Computed values

NiAs-type TiSe in P63/mmc
functional: GGA-PBE
net magnetic moment per formula unit: 0.00 μB